First-principles data

formula  theory  defect level above the VBM [eV]  solar cell efficiency [%]
film of Ga₁₉In₁₇N₃₆ with mercury impurities (thickness = 700 nm, host doping = 1 × 10¹⁷/cm³)  VASP (PBE)  0.3783  20.5